AuRbTe [Pmma], temperature: 600, doping: 20 | r2SCAN | p-type power factor along the optimal axis relative to the polycrystalline average 2.35